DFT results

[r2SCAN+rVV10] Ba2 Ga1 Pd2 [R-3m, #166]: electrons per atom (filled shells, Ga 4p) = 2.4, band centre from the Fermi level (filled shells, Ga 4p) = -2.80 eV
[DFT-r2SCAN] Pd1 Ru4 Zr5 [P4/mmm, #123]: electrons per atom (filled shells, Zr 4d) = 2.9, band centre from the Fermi level (filled shells, Zr 4d) = -2.84 eV, electrons per atom (filled shells, Ru 4d) = 7.4, band centre from the Fermi level (filled shells, Ru 4d) = -2.76 eV, electrons per atom (filled shells, Pd 4d) = 9.2, band centre from the Fermi level (filled shells, Pd 4d) = -3.65 eV
[DFT-r2SCAN] Ag2 As2 O7 [C2/c, #15]: electrons per atom (filled shells, Ag 4d) = 9.4, band centre from the valence band top (filled shells, Ag 4d) = -2.78 eV, electrons per atom (filled shells, As 4s) = 0.5, band centre from the valence band top (filled shells, As 4s) = -9.52 eV, electrons per atom (filled shells, As 4p) = 1.2, band centre from the valence band top (filled shells, As 4p) = -5.50 eV
[DFT-r2SCAN] Ge6 La4 Mg7 [C2/m, #12]: electrons per atom (filled shells, La 5d) = 2.3, band centre from the Fermi level (filled shells, La 5d) = -2.30 eV, electrons per atom (filled shells, La 4f) = 0.2, band centre from the Fermi level (filled shells, La 4f) = -1.54 eV, electrons per atom (filled shells, Ge 4s) = 1.5, band centre from the Fermi level (filled shells, Ge 4s) = -8.55 eV
[DFT-r2SCAN] Ni12Pt3Al [P4/mmm]: electrons per atom (filled shells, Ni 3d) = 8.8, band centre from the Fermi level (filled shells, Ni 3d) = -2.18 eV, electrons per atom (filled shells, Pt 5d) = 9.1, band centre from the Fermi level (filled shells, Pt 5d) = -4.01 eV, electrons per atom (filled shells, Al 3p) = 2.6, band centre from the Fermi level (filled shells, Al 3p) = -4.33 eV
[r2SCAN+rVV10] BPSe4 [P222]: electrons per atom (filled shells, B 2p) = 2.3, electrons per atom (filled shells, P 3p) = 2.9, electrons per atom (filled shells, Se 4p) = 4.2, band centre from the valence band top (filled shells, Se 4p) = -2.86 eV
[DFT-r2SCAN] Ac1 As1 O1 Zn1 [P4/nmm, #129]: electrons per atom (filled shells, As 4s) = 1.7, band centre from the valence band top (filled shells, As 4s) = -10.59 eV, electrons per atom (filled shells, As 4p) = 4.3, band centre from the valence band top (filled shells, As 4p) = -2.40 eV, electrons per atom (filled shells, O 2p) = 4.6, band centre from the valence band top (filled shells, O 2p) = -3.35 eV
[r2SCAN+U] Ca1 Cu1 Ge2 O6 [P2_1/c, #14]: electrons per atom (filled shells, Cu 3d) = 9.2, band centre from the valence band top (filled shells, Cu 3d) = -3.04 eV, electrons per atom (filled shells, Ge 4s) = 0.6, band centre from the valence band top (filled shells, Ge 4s) = -7.58 eV, electrons per atom (filled shells, Ge 4p) = 1.0, band centre from the valence band top (filled shells, Ge 4p) = -4.54 eV
[DFT-r2SCAN] Cu1 Pt2 S4 [P2/m, #10]: electrons per atom (filled shells, Cu 3d) = 9.7, band centre from the valence band top (filled shells, Cu 3d) = -2.18 eV, electrons per atom (filled shells, Pt 5d) = 8.4, band centre from the valence band top (filled shells, Pt 5d) = -4.24 eV, electrons per atom (filled shells, S 3p) = 4.5, band centre from the valence band top (filled shells, S 3p) = -4.34 eV
[DFT-r2SCAN] Au2 Sc2 Zn15 [R-3m, #166]: electrons per atom (filled shells, Sc 3d) = 2.3, band centre from the Fermi level (filled shells, Sc 3d) = -1.62 eV, electrons per atom (filled shells, Au 5d) = 9.8, band centre from the Fermi level (filled shells, Au 5d) = -5.07 eV, electrons per atom (filled shells, Zn 3d) = 10, band centre from the Fermi level (filled shells, Zn 3d) = -7.80 eV
[DFT-r2SCAN] SrNi4Sb12 [Im-3]: electrons per atom (filled shells, Ni 3d) = 8.9, band centre from the Fermi level (filled shells, Ni 3d) = -2.46 eV, electrons per atom (filled shells, Sb 5s) = 1.8, band centre from the Fermi level (filled shells, Sb 5s) = -9.60 eV, electrons per atom (filled shells, Sb 5p) = 3.4, band centre from the Fermi level (filled shells, Sb 5p) = -3.56 eV
[r2SCAN+rVV10] C18H10F2N2O [P-1, #2]: electrons per atom (filled shells, C 2p) = 2.7, band centre from the valence band top (filled shells, C 2p) = -4.92 eV, electrons per atom (filled shells, H 1s) = 0.7, band centre from the valence band top (filled shells, H 1s) = -5.75 eV, electrons per atom (filled shells, O 2p) = 4.3, band centre from the valence band top (filled shells, O 2p) = -5.67 eV
[DFT-r2SCAN] V12CrAl3 [Pmmm]: electrons per atom (filled shells, V 3d) = 4.0, band centre from the Fermi level (filled shells, V 3d) = -1.42 eV, electrons per atom (filled shells, Cr 3d) = 5.1, band centre from the Fermi level (filled shells, Cr 3d) = -1.79 eV, electrons per atom (filled shells, Al 3p) = 2.6, band centre from the Fermi level (filled shells, Al 3p) = -2.62 eV
[DFT-r2SCAN] Ba2PdCmO6 [Fm-3m, #225]: electrons per atom (filled shells, Ba 5p) = 5.9, band centre from the Fermi level (filled shells, Ba 5p) = -11.25 eV, electrons per atom (filled shells, Pd 4d) = 7.9, band centre from the Fermi level (filled shells, Pd 4d) = -3.75 eV, electrons per atom (filled shells, Cm 6d) = 1.6, band centre from the Fermi level (filled shells, Cm 6d) = -3.34 eV
[DFT-r2SCAN] Al5 Mn1 Ni1 Zr1 [I4mm, #107]: electrons per atom (filled shells, Zr 4d) = 3.5, band centre from the Fermi level (filled shells, Zr 4d) = -2.40 eV, electrons per atom (filled shells, Mn 3d) = 5.9, band centre from the Fermi level (filled shells, Mn 3d) = -2.77 eV, electrons per atom (filled shells, Ni 3d) = 8.9, band centre from the Fermi level (filled shells, Ni 3d) = -2.42 eV
[r2SCAN+rVV10] O1 S3 Sn4 [Pmn2_1, #31]: electrons per atom (filled shells, Sn 5s) = 1.7, band centre from the valence band top (filled shells, Sn 5s) = -5.91 eV, electrons per atom (filled shells, Sn 5p) = 1.5, band centre from the valence band top (filled shells, Sn 5p) = -3.58 eV, electrons per atom (filled shells, O 2p) = 5.0, band centre from the valence band top (filled shells, O 2p) = -4.45 eV
[r2SCAN+rVV10] Ag1 As1 I6 K2 [R3, #146]: electrons per atom (filled shells, K 3p) = 6.0, band centre from the valence band top (filled shells, K 3p) = -13.02 eV, electrons per atom (filled shells, Ag 4d) = 9.9, band centre from the valence band top (filled shells, Ag 4d) = -2.76 eV, electrons per atom (filled shells, As 4s) = 2.0, band centre from the valence band top (filled shells, As 4s) = -9.97 eV
[DFT-r2SCAN] B2 C1 Co2 Pr1 [I4/mmm, #139]: electrons per atom (filled shells, Pr 5d) = 2.0, band centre from the Fermi level (filled shells, Pr 5d) = -3.29 eV, electrons per atom (filled shells, Co 3d) = 7.8, band centre from the Fermi level (filled shells, Co 3d) = -1.95 eV, electrons per atom (filled shells, B 2p) = 2.6, band centre from the Fermi level (filled shells, B 2p) = -4.06 eV
[DFT-r2SCAN] Au2 Yb1 [I4/mmm, #139]: electrons per atom (filled shells, Yb 5d) = 2.2, band centre from the Fermi level (filled shells, Yb 5d) = -3.31 eV, electrons per atom (filled shells, Yb 4f) = 13.6, band centre from the Fermi level (filled shells, Yb 4f) = -0.69 eV, electrons per atom (filled shells, Au 5d) = 9.7, band centre from the Fermi level (filled shells, Au 5d) = -4.51 eV
[DFT-r2SCAN] MgAgP [P63/mmc]: electrons per atom (filled shells, Ag 4d) = 9.8, band centre from the Fermi level (filled shells, Ag 4d) = -6.20 eV, electrons per atom (filled shells, P 3p) = 4.6, band centre from the Fermi level (filled shells, P 3p) = -3.91 eV
[DFT-r2SCAN] MgPd14Sb [P4/mmm]: electrons per atom (filled shells, Pd 4d) = 9.3, band centre from the Fermi level (filled shells, Pd 4d) = -2.53 eV, electrons per atom (filled shells, Sb 5s) = 1.5, band centre from the Fermi level (filled shells, Sb 5s) = -10.41 eV, electrons per atom (filled shells, Sb 5p) = 3.1, band centre from the Fermi level (filled shells, Sb 5p) = -4.98 eV
[DFT-r2SCAN] Co1 Rh4 Sn1 Zn2 [P4/mmm, #123]: electrons per atom (filled shells, Co 3d) = 7.5, band centre from the Fermi level (filled shells, Co 3d) = -2.99 eV, electrons per atom (filled shells, Rh 4d) = 8.6, band centre from the Fermi level (filled shells, Rh 4d) = -2.50 eV, electrons per atom (filled shells, Zn 3d) = 10, band centre from the Fermi level (filled shells, Zn 3d) = -7.16 eV
[DFT-r2SCAN] WRu2 [C2/m]: electrons per atom (filled shells, W 5d) = 4.8, band centre from the Fermi level (filled shells, W 5d) = -3.01 eV, electrons per atom (filled shells, Ru 4d) = 7.2, band centre from the Fermi level (filled shells, Ru 4d) = -3.01 eV
[DFT-r2SCAN] Ba4 Ga1 Si3 [Pmm2, #25]: electrons per atom (filled shells, Si 3p) = 3.6, band centre from the Fermi level (filled shells, Si 3p) = -2.03 eV